Calculated properties

crystal, space group, system, theory, result
SrKP, Pnma, -, r²SCAN+rVV10, electric field gradient V_zz at K -1.03 ×10²¹ V/m²; electric field gradient asymmetry η at the potassium nucleus 0.36; K quadrupolar coupling constant C_Q (absolute value) 1.51 MHz; highest nuclear quadrupole resonance frequency of potassium 0.770 MHz; electric field gradient V_zz at Sr 2.62 ×10²¹ V/m²; electric field gradient asymmetry η at the strontium nucleus 0.47
GaInAg2Te2Se2, C2, -, HSE06 + SOC, intrinsic conductivity normalised by the relaxation time τ at 600 K 0.00020 ×10¹⁸ per Ω m s; intrinsic conductivity normalised by the relaxation time τ at 900 K 0.0096 ×10¹⁸ per Ω m s
V2PdO6, C2/c, -, r2SCAN, conduction-band effective mass 2.60 m₀
WSc6N8, Fm-3m, -, r2SCAN, mass density 5.29 g cm⁻³; cohesion energy 6.50 eV per atom
SnMnTl2Te4, I-42m, -, r²SCAN+rVV10 and PBEsol+U, maximum longitudinal piezoelectric stress coefficient 0.07 C/m2; maximum longitudinal piezoelectric strain coefficient 2.3 pC/N; maximum shear piezoelectric response d_shear 4.5 pC/N; hydrostatic d coefficient magnitude 0.0 pC/N; longitudinal piezoelectric g constant maximised over direction 8.6 mV m/N; maximum thickness-mode electromechanical coupling coefficient k_t² 0.0 %
Fe3O4 (100) (Fd-3m) deposited on GeTe (100) (Fm-3m), -, -, r²SCAN+rVV10, shortest interatomic distance across the interface 2.53 angstrom; interface dipole (ID) -0.38 eV
CaSr2P2, Cmc2_1, -, r²SCAN+rVV10 and r²SCAN, Froehlich coupling parameter of the electron polaron 1.28; electron polaron binding energy 40 meV; m*_pol (electron) 0.57 m₀; hole Fröhlich coupling constant 1.63; E_b (hole polaron) 52 meV; hole effective mass including the polaron correction 0.90 m₀
Sr6ZrO8, Fm-3m, -, PBE0, formation energy from the elements -3.00 eV per atom
Sn2Ni3Se2, R-3m, -, r2SCAN, interband contribution to ε_2 at 0.5 eV 47; interband contribution to ε_2 at 0.75 eV 30; interband contribution to ε_2 at 1 eV 22; interband contribution to ε_2 at 1.25 eV 24; interband contribution to ε_2 at 1.5 eV 23; interband contribution to ε_2 at 2 eV 16
Gd2CuS2O14Te2, P-1, -, r²SCAN+U, minimum S–O interatomic distance 1.46 angstrom; minimum Te–O interatomic distance 1.89 angstrom; minimum Cu–O interatomic distance 1.94 angstrom; minimum Gd–O interatomic distance 2.31 angstrom
Ba3P4, Fdd2, -, HSE06 + SOC, thermopower of the undoped material at 600 K assuming DOS-proportional scattering -266 uV/K; thermopower of the undoped material at 900 K assuming DOS-proportional scattering -340 uV/K
V2PbNa2O7, R32, -, r2SCAN, electric field gradient V_zz at Na 2.49 ×10²¹ V/m²; electric field gradient asymmetry η at the sodium nucleus 0.00; Na quadrupolar coupling constant C_Q (absolute value) 6.25 MHz; highest nuclear quadrupole resonance frequency of sodium 3.13 MHz; electric field gradient V_zz at Pb -3.06 ×10²¹ V/m²; electric field gradient asymmetry η at the lead nucleus 0.00
RhSrBa3O6, R-3c, -, HSE06, ε_∞ 4.48; refractive index n 2.12; birefringence 0.021; below-bandgap Fresnel reflectance 0.128; electronic polarisability 23.6 Å³ per formula unit
GeSbSe, C2/m, "sheet, 2 ML", r²SCAN+D3(BJ), cleaving energy 0.38 J m-2
Zn2Li3SbO6, C2/m, -, r2SCAN, low-frequency dielectric constant 19.0
NiPt3Se8, R-3m, -, r²SCAN+D3(BJ), average volume per atom 21.7 Å³ per atom
MgAg2GeTe4, I-4, -, PET-MAD-S 1.6 (machine-learned potential), second-order elastic constant C44 18.43 GPa; ν_H 0.358; isotropic aggregate V_P 3.346 km s⁻¹; aggregate shear-wave velocity V_S 1.574 km s⁻¹; θ_D from the mean sound velocity 166.3 K
Y5Ni10Al2, Imm2, "(010) surface, no spin", r2SCAN, surface energy σ 1.60 J m-2
KPuO(AsO4), C2/c, -, r2SCAN, site-resolved magnetic moment (Pu) 3.46 μ_B
Co2Ru3Mo, P-6m2, -, AM05, formation energy from the elements 0.15 eV per atom
Ti2Sr3O6, I4/mmm, "N-on-O substitution (next to 1 Ti), x_N = 8.33%", r2SCAN, cell parameter a 3.915 angstrom; c-axis length 20.12 angstrom; mean dopant–nearest-neighbour distance 1.801 angstrom; per-atom volume change ΔV/V_0 0.589 %
Co2Mg3P2, Cmcm, -, r2SCAN, electric field gradient V_zz at Co -4.66 ×10²¹ V/m²; electric field gradient asymmetry η at the cobalt nucleus 0.15; Co quadrupolar coupling constant C_Q (absolute value) 47.4 MHz; highest nuclear quadrupole resonance frequency of cobalt 10.1 MHz
FeLaCN, P4/nmm, at a pressure of 15 GPa, PBEsol, density of states within about 0.2 eV of the Fermi energy 0.390 states/eV per atom
Sn3Ga8Ba3, C2/m, -, r2SCAN, free-carrier plasma frequency 3.74 eV; rms band velocity at the Fermi level 6.46 ×10⁵ m/s; figure of merit ρ_0λ 24.8 ×10⁻¹⁶ Ω m²; smallest principal plasma frequency 3.40 eV; largest principal value of ω_p 4.11 eV; resistivity–mean free path product along the best axis 21.2 ×10⁻¹⁶ Ω m²